Computed values

When GdHfF7 (P21) is calculated with r²SCAN, the largest atomic moment is 6.85 μB, the magnetisation is 0.00 T and the lead of parallel spins over the best other order is 0.0 meV per magnetic atom.

We ran r²SCAN on EuGe2Ir2 (I4/mmm, tetragonal) and found that its largest atomic moment is 6.76 μB, its magnetisation is 0.88 T, its size of the spin polarisation at Fermi level is 45 % and its lead of parallel spins over the best other order is 3 meV per magnetic atom.

We ran r²SCAN on K2NiO6Se2 (R-3m, rhombohedral) and found that its largest atomic moment is 1.67 μB, its magnetisation is 0.00 T and its lead of parallel spins over the best other order is -11 meV per magnetic atom.

We ran PBEsol on sodium ozonide (Imm2, orthorhombic) and found that its largest atomic moment is 0.27 μB, its magnetisation is 0.00 T and its lead of parallel spins over the best other order is -8 meV per magnetic atom.

We ran PBE on Cu2GdMg5 (Immm, orthorhombic) and found that its largest atomic moment is 7.01 μB, its magnetisation is 0.00 T, its size of the spin polarisation at Fermi level is 0.0 % and its lead of parallel spins over the best other order is -6 meV per magnetic atom.

When B2O5Pa (I41/amd, tetragonal) is calculated with r²SCAN, the largest atomic moment is 0.82 μB, the magnetisation is 0.00 T and the lead of parallel spins over the best other order is -3 meV per magnetic atom.

We ran r2SCAN+U on NaNiO6RuY (P21, monoclinic) and found that its largest atomic moment is 1.60 μB and its magnetisation is 0.00 T.

When CdEu4S5 (I4/m, tetragonal) is calculated with PBE, the largest atomic moment is 6.68 μB, the magnetisation is 1.27 T, the size of the spin polarisation at Fermi level is 74 % and the lead of parallel spins over the best other order is 18 meV per magnetic atom.

When F7KMnZr (Cmcm, orthorhombic) is calculated with r2SCAN+U (remark: the magnetic order is undecided), the largest atomic moment is 4.28 μB, the magnetisation is 0.39 T and the lead of parallel spins over the best other order is 0.0 meV per magnetic atom.

We ran r2SCAN+U on CsF7V2 (C2, monoclinic) and found that its largest atomic moment is 1.53 μB, its magnetisation is 0.00 T and its lead of parallel spins over the best other order is -24 meV per magnetic atom.

When Bi2GaNiO6 (P4mm, tetragonal) is calculated with r2SCAN+U, the largest atomic moment is 1.11 μB, the magnetisation is 0.00 T, the size of the spin polarisation at Fermi level is 0.0 % and the lead of parallel spins over the best other order is -35.6 meV per magnetic atom.

We ran r²SCAN on Al2Bi2O9V2 (Pbam, orthorhombic) (remark: the magnetic order is undecided) and found that its largest atomic moment is 1.49 μB, its magnetisation is 0.24 T and its size of the spin polarisation at Fermi level is 100 %.